Measurements on K (Im-3m, bcc) yield a Sommerfeld coefficient of 2.11 mJ/(mol K²). By experiment, one obtains for CeCu2Si2 (I4/mmm, ThCr2Si2 type) a Sommerfeld coefficient of 1000 mJ/(mol K²). Measurements on Be yield a Sommerfeld coefficient of 0.2 mJ/(mol K²). By experiment, one obtains for HfRh (annealed 2 h at 1300 °C) a Sommerfeld coefficient of 2.5 mJ/(mol K²). Measurements on Fe (1 to 20 K) yield a Sommerfeld coefficient of 5 mJ/(mol K²). Measurements on Cu yield a Sommerfeld coefficient of 0.695 mJ/(mol K²). Measurements on LaNi12B6 yield a Sommerfeld coefficient of 33.2 mJ/(mol K²). By experiment, one obtains for TiC0.9 a Sommerfeld coefficient of 1.285 mJ/(mol K²). Measurements on Pt0.5Ni0.5 (polycrystal, disordered fcc, disordered) yield a Sommerfeld coefficient of 12.81 mJ/(mol K²). Measurements on Tl yield a Sommerfeld coefficient of 1.59 mJ/(mol K²). By experiment, one obtains for Mn3AlN (polycrystal) a Sommerfeld coefficient of 35.45 mJ/(mol K²). Measurements on CeAl3 (approximate, below 0.1 K) yield a Sommerfeld coefficient of 1600 mJ/(mol K²). Measurements on NbC0.83 (Fm-3m, B1 (NaCl type)) yield a Sommerfeld coefficient of 2.14 mJ/(mol K²). Measurements on Cd (low-temperature linear term, rough value) yield a Sommerfeld coefficient of 0.711 mJ/(mol K²). By experiment, one obtains for CeAl3 (low-temperature limit, heavy-electron state) a Sommerfeld coefficient of 1600 mJ/(mol K²). Measurements on Pb (Fm-3m, fcc) yield a Sommerfeld coefficient of 3 mJ/(mol K²).